Simulation summary

Hf2Mn3Ni in R-3m by PBEsol+DMFT → electronic heat capacity coefficient γ 18.378 mJ/(mol K²)